DFT results

Compound  Space group  Theory  Result
MgSiO$_3$  Cm  rigid-ion Morse (force field)  volume of the conventional unit cell 202.0 Å³; number of formula units Z 4
LaYO$_3$  P3m1  MACE-MPA-0+D3(BJ) (machine-learned potential)  unit cell volume (5 atoms) 74.66 Å³; volume per atom 14.93 Å³
Nb$_6$MoZn  I4/mmm  r2SCAN+SOC  volume of the unit cell (Z = 2) 276.8 Å³
Cd$_2$Mg$_6$Hg$_2$S$_8$TeSe  Pm  DFT-PBEsol  unit-cell volume 495.7 Å³; number of formula units Z 1
CaAl$_2$PtPb  Fmm2  DFT-PBEsol  unit-cell volume (Z = 4) 429.7 Å³; volume per atom 21.49 Å³
ScKF$_4$  P4/mmm  MS-PBEl  volume of the unit cell (Z = 1) 85.27 Å³; volume per atom 14.21 Å³
TiVGaAl  Pmmm  MACE-MPA-0 (machine-learned potential)  conventional cell volume (4 atoms) 59.90 Å³
Ti$_2$Tl$_2$C  P$\bar{3}$m1  r2SCAN+rVV10  conventional cell volume 85.75 Å³; number of atoms in the cell 5; volume per atom 17.15 Å³